Calculated properties

Compound; Symmetry; System; Functional; Result
Tm₄IrHg₃; No. 123; -; PBEsol, quasi-harmonic to first order, at constant pressure, with the electrons' part, if any; PBEsol specific heat at constant pressure at room temperature 204.0 J/(mol K)
CuScS₂; No. 156; temperature: 300; self-consistent phonons (a learned potential corrected by r2SCAN, on DFT's structure as the potential relaxed it when warm); "vibrational contribution to the free energy at room temperature by SCPH with an interatomic potential corrected to the r2SCAN level -4.9 meV/atom; SCPH vibrational entropy S_vib at room temperature (r2SCAN-corrected potential) 115.6 J/(mol K); temperature above which the structure is dynamically stable by SCPH with a machine-learning potential corrected to r2SCAN 0.0 K; degree of anharmonicity σ at room temperature from SCPH with a machine-learned potential corrected to r2SCAN, neglecting zero-point vibrations 0.30"
KNa₅Al₂F₁₂; No. 146; -; a learned potential, harmonic, at constant volume, on a structure that the potential relaxed and DFT didn't; lattice specific heat C_v at 298 K (harmonic phonons, ML potential) 416 J/(mol K)
ZnAl₃ZrN₅; No. 160; -; a learned potential, harmonic, on a structure that the potential relaxed and DFT didn't; "edge ratio ν_high/ν_low of the lowest-lying vibrational band gap predicted by an ML potential (1 for a gapless spectrum) 1; zero-point energy from a machine-learned potential 84.8 meV/atom; MLIP vibrational entropy S_vib at 298 K 136 J/(mol K)"